V2Mo2S5Se3 in P3m1, trigonal by PBE+D3(BJ) (remark: another spin order may be lower) → total magnetization per formula unit 1.61 Bohr magnetons